First-principles data

Cs$_{2}$In$_{2}$Te$_{6}$O$_{16}$ in #2 by r2SCAN → cell volume V (26 atoms) 478.9 Å³
Al$_{5}$AgTa$_{2}$ in #123 by HSE06 → unit-cell volume (8 atoms) 130.7 Å³
α-sodium thiophosphate by r2SCAN → cell volume (Z = 2) 340.8 Å³
Li2CrF6 in P42/mnm by r2SCAN → unit cell volume 183.4 Å³, number of atoms in the cell 18
Pt$_{3}$Rh$_{2}$Ir$_{2}$Fe$_{2}$ in #8 by MACE-MPA-0 (machine-learned potential) (remark: not the ground state) → conventional cell volume (Z = 2) 258.1 Å³
PdNiPt$_{6}$Si$_{8}$ in #6 by PBEsol → unit-cell volume 232.7 Å³, number of atoms in the cell 16, volume per atom 14.55 Å³
C$_{18}$H$_{10}$Se$_{4}$ in #2 by HSE06+D3(BJ) → conventional cell volume (32 atoms) 387.4 Å³
Ti$_{3}$SiO$_{8}$ in #12 by rigid-ion Morse (force field) → cell volume 237.9 Å³, number of formula units Z 2, volume per atom 9.912 Å³